Calculated properties

Cs₃RbK₂Bi₂ (P3m1, #156)
functional: r²SCAN
remark: doubtful: the average over energy may be far from the value at the Fermi level itself, and can even change the other way
mean density of states in a window of roughly ±0.4 eV centred on EF: 0.499 states/eV per atom

ScRh₂PtB (P4/mmm, #123), neutral Rh_Pt defect, cell size N_atoms = 30
functional: PBEsol
mean density of states in a window of roughly ±0.4 eV centred on EF: 0.351 states/eV per atom

TaWCo4 (P-3m1)
functional: LDA
mean density of states in a window of roughly ±0.4 eV centred on EF: 1.476 states/eV per atom

CuAl2-type Ta2Ni (I4/mcm), As substituting for Ni, 1 in 8
functional: LDA
mean density of states in a window of roughly ±0.4 eV centred on EF: 0.905 states/eV per atom